Q: What does PBEsol give for GaCuLaSc in F-43m, No. 216?
A: The ΔEf is -0.32 eV/atom.

Q: What does HSE06 give for an In substitutional on Pd (In(Pd)) (site 3 of 3) in SnPd5 in C2/m, No. 12 (1 in 30)?
A: The substitution energy is -0.84 eV.

Q: What does r²SCAN give for Zn15Mn2La2 in R-3m, No. 166?
A: The ΔEf is -0.27 eV/atom.

Task: estimate the r2SCAN+rVV10 result for Cmcm SrSn(001) on P63/mmc MoS2(0001), fit 2 (remark: this method failed a lab check: work of separation).
Answer: work of separation (WoS) 0.563 J m-2